DFT results

Crystal & Symmetry & Method & Density of states within about 0.4 eV of the Fermi energy [states/eV per atom] \\
\hline
calcium nickel silver silicide CaNiAgSi$_2$ & F222 & GGA-PBEsol & 0.518 \\